| compound | space group | case | functional | remark | result |
|---|---|---|---|---|---|
| B2 RuAl | - | dilute limit of Ag doping | r2SCAN | it replaces Ru | solution energy referenced to the solute chemical potential at saturation 0.19 eV; solute relaxation volume 3.5 Å³ per solute atom |
| theta-CuAl2 | I4/mcm | dilute Mo solute | r2SCAN | it replaces Al | solution energy referenced to the solute chemical potential at saturation 2.25 eV; solute relaxation volume -1.9 Å³ per solute atom |
| PrRhIn5 | P4/mmm | dilute V solute | r2SCAN | it replaces Rh; 4f moments left out | solution energy referenced to the solute chemical potential at saturation 0.67 eV; solute relaxation volume 9.1 Å³ per solute atom; μ_solute 2.3 μB |
| Hf3AlN | Cmcm, No. 63 | dilute limit of Sr doping | r2SCAN | it replaces Hf | solution energy referenced to the solute chemical potential at saturation 2.87 eV; solute relaxation volume 12.2 Å³ per solute atom |
| GaTi3N2 | P63/mmc, No. 194 | dilute limit of Si doping | r2SCAN | it replaces Ga | solution energy referenced to the solute chemical potential at saturation 0.25 eV; solute relaxation volume -3.2 Å³ per solute atom |
| Ba2Nb5O9 | P4/mmm | dilute Sb solute | r2SCAN | it replaces Nb | solution energy referenced to the solute chemical potential at saturation 3.61 eV; solute relaxation volume 3.6 Å³ per solute atom |